First-principles data

Task: estimate the r²SCAN result for Au2PdSn intermetallic (space group P4/mmm).
Answer: states at Fermi level with spin-orbit coupling 0.43 per eV per atom

Task: estimate the PBEsol result for Ca2VAsO7 (space group Cm) (+1% uniaxial strain along [100]).
Answer: lowest optical phonon at the zone centre (negative if imaginary) 108.6 cm⁻¹, mean electronic relative permittivity 3.399 and long-wavelength refractive index (mean over directions) 1.843